Simulation summary

r²SCAN predicts that a double perovskite Ba2NiOsO6(110) slab (terminated by 2 O, with Ba2NiOsO2 beneath) has a direction-averaged surface stress (tensile positive) of 0.0 N/m.
r2SCAN+rVV10 with HSE06 band edges gives the Mg self-interstitial (Mg_i) in ordered MgTe0.5Se0.5 (space group I-42d, No. 122) (in the growth that favours it most) an E_form at the VBM (q = +2) of -2.68 eV.
r2SCAN+rVV10 predicts that Fm-3m Co2MnSi(110) on I4/mmm Pt2Si(112) has an interfacial work of separation of 4.20 J m-2, a shortest nearest-neighbor distance across the interface of 2.35 angstrom and a work function difference (film minus the substrate) of -0.56 eV.
r²SCAN predicts that Na3IrO4 (space group Cmmm, No. 65) (at 600 K) has a percentage ratio of third-order to harmonic forces under classical thermal sampling of 28, a four-phonon share of heat-carrying phonon scattering in per cent of 30 and a Wigner coherence term as a percentage of total κ_L of 9.
r²SCAN predicts that Hf3Au4Al2 (space group C2/m) has a hafnium 5d occupation number per atom of 3.1, an E_F-referenced center of mass of the occupied Hf 5d partial DOS of -2.66 eV, a gold 5d occupation number per atom of 9.5, an E_F-referenced center of mass of the occupied Au 5d partial DOS of -5.60 eV, an aluminum 3p occupation number per atom of 2.6 and an E_F-referenced center of mass of the occupied Al 3p partial DOS of -3.66 eV.
r2SCAN + spin-orbit coupling gives Ca3Ge2As4 (space group P2_1/c, No. 14) (remark: The undoped crystal's own electrons and holes change the coefficient by 10 μV/K or more up to 10¹⁸ per cm³ at 900 K, and the second set's often at heavier doping and lower temperature too. Those values hang on the gap, and on giving electrons and holes the same relaxation time. r2SCAN usually makes a gap too narrow. In the DFT code and without spin-orbit coupling, HSE06 gives these bands a gap of 1.22 eV) a thermoelectric power of the undoped crystal at 600 K with density-of-states scattering of 382 μV/K and a thermoelectric power of the undoped crystal at 900 K with density-of-states scattering of 184 μV/K.
r2SCAN+U predicts that ZnNi2F6 (space group P4_2/mnm, No. 136) (at 300 K) has a Λ_median of heat-carrying phonons of 22 nm, a median phonon group velocity (heat-carrying modes) of 2.9 km s⁻¹ and a median lifetime of heat-carrying phonons of 6.7 ps.
LAK gives the (010) surface of ZnGaNO (space group Pmc21) (5.6 Å film) a surface ionization potential of 6.0 eV.
GGA-PBEsol gives Li3BiO4 (space group I-42m, No. 121) a static relative permittivity of 8.
r2SCAN+D3(BJ)-ATM predicts that Mo3B4 (space group Immm, No. 71) has a calculated E_gap of 0.0 eV.
r²SCAN gives Sr2PdZnN (space group P2_1/m, No. 11) a G of 17.8 GPa, a Young's modulus (Y) of 47.9 GPa, a Poisson's coefficient ν of 0.34, a theoretical density of 5.33 g/cc, a bulk modulus (K) of 49.9 GPa and an A^U of 0.60.
r²SCAN gives Hf4CuSi3 (space group Pmm2, No. 25) a d_NN(Cu–Si) of 2.35 angstrom, a shortest Si–Si distance of 2.44 angstrom and a d_NN(Hf–Si) of 2.69 angstrom.
HSE gives a Mo interstitial defect (Mo_i) in C-type Dy2O3 (remark: further charges may be stable; 4f levels left out) a (6+/5+) defect level above the top of the valence band of 0.39 eV, a (6+/5+) defect level below the bottom of the conduction band of 5.09 eV, a (5+/4+) defect level above the top of the valence band of 1.10 eV, a (5+/4+) defect level below the bottom of the conduction band of 4.39 eV, a (4+/3+) defect level above the top of the valence band of 1.29 eV and a (4+/3+) defect level below the bottom of the conduction band of 4.19 eV.
r2SCAN+rVV10 predicts that P63mc AlN(0001)A on R-3m LiRhO2(0001) has an interfacial work of separation of 3.36 J m-2, a shortest nearest-neighbor distance across the interface of 1.82 angstrom and an interface dipole Δ of 2.98 eV.
HSE gives TlF5 (space group Cm, No. 8) a calculated E_g^dir of 4.62 eV, a calculated band gap including spin-orbit coupling of 4.61 eV and a calculated minimum vertical band gap in the presence of SOC of 4.61 eV.
r2SCAN+rVV10 predicts that BaMg2Sb2 (space group I4/mmm, No. 139) (at 600 K) has a grain-interior phonon thermal conductivity parallel to a at 100 nm grain size of 1.2 W/mK, a κ_L ∥ b (within one 100 nm grain) of 1.2 W/mK and an intragranular κ_lat along the c axis (grain size 100 nm) of 0.50 W/mK.
r2SCAN + spin-orbit coupling gives CeMn(AsO4)2 (space group I-4m2) an anisotropy constant K of 0.057 MJ/m³ and an E_MAE of 0.055 meV per magnetic atom.
r²SCAN gives SrCaZnF6 (space group P-31c, No. 163) (at 300 K) a phonon frequency at 50% of cumulative κ_lat (grain size 100 nm) of 51 cm⁻¹ and a phonon frequency at 90% of cumulative κ_lat (grain size 100 nm) of 178 cm⁻¹.
r2SCAN with HSE06 band edges gives antisite Ag on the In sublattice (AgIn) in 3R-AgInO2 a ZPL energy for electron capture by the +1 charge state of 1.13 eV, a structural relaxation energy after a defect of charge +1 captures an electron of 0.33 eV, an avg. phonon energy (e⁻ capture at q = +1) of 51 meV, a Huang–Rhys factor (lower bound) for electron capture in the +1 charge state of 6.4, a classical nonradiative multiphonon (NMP) barrier for electron capture in charge state +1 of 0.49 eV and a peak emission energy E_em for electron capture at charge +1 (if radiative) of 0.80 eV.
r²SCAN gives SrPtGe (space group P2_13, No. 198) a reflectance dip wavelength of 540 nm and a dip reflectivity R_dip of 44 %.
r²SCAN predicts that BiMgO3 (space group R3, No. 146) has a phonon thermal conductivity κ_ph in the direction where it is highest, from the Boltzmann equation with r2SCAN at room temperature of 3.61 W/mK.
r²SCAN predicts that Sc4Ti2In3N3 (space group C2/c) has a Ti-site V_zz of 2.81 ×10²¹ V/m², an EFG asymmetry (Ti) of 0.36, a magnitude of the Ti quadrupole coupling constant of 16.8 MHz and a position of the highest-frequency peak in the titanium NQR spectrum of 3.55 MHz.
r²SCAN gives Ba4Bi3ZnO12 (space group Im-3m) an average net Bader charge per Ba atom of 1.61 e, an average net Bader charge per Bi atom of 2.45 e, an average net Bader charge per Zn atom of 1.40 e and an average net Bader charge per O atom of -1.27 e.
HSEsol predicts that GeAs2Te4 (space group R-3m, No. 166) (+1% biaxial strain in the (0001) plane) has a calculated direct band gap of 0.452 eV.